First-principles data

With GGA-PBEsol, we obtain for PdIn (Pm-3m) a cell volume V of 34.23 Å³, a number of atoms in the cell of 2 and a volume per atom of 17.11 Å³. With r²SCAN, we obtain for rhombohedral TiNbPt8 (R-3m) a cell volume (hexagonal axes, Z = 12) of 1843 Å³. With HSE, we obtain for Pd2Au3In3 (P-62m) a unit cell volume of 147.3 Å³ and a number of atoms in the cell of 8. With GGA-PBEsol, we obtain for trigonal Cr2MnSb3 (P-3m1) a unit-cell volume (Z = 2) of 230.2 Å³ and a volume per atom of 19.19 Å³. Calculations on triclinic LuAl7Si16O40(O2)4 (P1) with r²SCAN+rVV10 yield a volume of the unit cell (72 atoms) of 884.9 Å³ and a volume per atom of 12.29 Å³. With r²SCAN, we obtain for orthorhombic K2Li2SnTe4 (C222) a cell volume of 633.8 Å³ and a number of formula units Z of 2. Calculations on trigonal SrHfV2O8 (P-3m1) with HSE yield a volume of the unit cell of 187.5 Å³, a number of formula units Z of 1 and a volume per atom of 15.63 Å³. Calculations on hexagonal Sc2YAlO6 (P-6m2) with GGA-PBEsol yield a conventional cell volume of 121.1 Å³ and a number of formula units Z of 1. Calculations on VCr2Cu (P4/mmm) with r²SCAN yield a unit cell volume of 53.04 Å³, a number of atoms in the cell of 4 and a volume per atom of 13.26 Å³. Calculations on rhombohedral ordered AlSe0.5S0.5 (R3m) with PET-OMAD-S+D3(BJ) (machine-learned potential) yield a unit-cell volume (hexagonal axes, 12 atoms) of 262.0 Å³. With BLYP, we obtain for orpiment (As2S3) (P21/c) a volume of the unit cell (Z = 4) of 1043 Å³. Calculations on monoclinic Na4CuPd3O8 (C2/m) with r²SCAN yield a unit-cell volume (Z = 2) of 368.6 Å³. With MS1, we obtain for monoclinic ordered SrMo0.5W0.5O3 (C2/m) (remark: doubtful) a unit cell volume of 255.8 Å³, a number of atoms in the cell of 20 and a volume per atom of 12.79 Å³. Calculations on monoclinic Sc4GaB2N7 (Cm) with GGA-PBE yield a unit cell volume (28 atoms) of 327.3 Å³. With r²SCAN, we obtain for orthorhombic Sr2Nb2O7 (Cmc21) a cell volume (44 atoms) of 610.7 Å³. Calculations on monoclinic RbLiAgCl3 (Cc) with HSE yield a unit cell volume of 707.5 Å³ and a number of atoms in the cell of 24. Calculations on B2 RuTa with BLYP yield a volume of the unit cell (Z = 1) of 33.19 Å³ and a volume per atom of 16.59 Å³. Calculations on orthorhombic ordered Sn0.5Ge0.5O2 (Pmn21) with PET-OMAD-S (machine-learned potential) yield a volume of the unit cell (12 atoms) of 129.3 Å³ and a volume per atom of 10.77 Å³. With r²SCAN, we obtain for monoclinic LiCu3Ti2O6 (C2/m) a unit cell volume (Z = 2) of 265.0 Å³. With r²SCAN+rVV10, we obtain for orthorhombic Li9Mg3Zn2 (Immm) a conventional cell volume (28 atoms) of 517.4 Å³ and a volume per atom of 18.48 Å³. Calculations on cubic Cs2LiCo(CN)6 (Fm-3m) with r²SCAN yield a unit cell volume of 1146 Å³, a number of formula units Z of 4 and a volume per atom of 17.90 Å³. Calculations on cubic Ra2YMoO6 (Fm-3m) with GGA-PBEsol yield a volume of the conventional unit cell of 595.8 Å³ and a number of formula units Z of 4. Calculations on orthorhombic La4O4TeS (Cmmm) with r²SCAN yield a volume of the unit cell (20 atoms) of 424.9 Å³. Calculations on monoclinic ordered Hf0.7Ti0.3O2 (P2/c) with HSE yield a cell volume V (60 atoms) of 690.6 Å³.